Calculated properties

Within r²SCAN, HfMoN$_{2}$ (P6$_{3}$/mmc) is found to have a net moment of 0.00 μB/formula unit.

Sr4ON2 (C2/m) was studied in r²SCAN, where its net moment equals 0.00 μB/formula unit.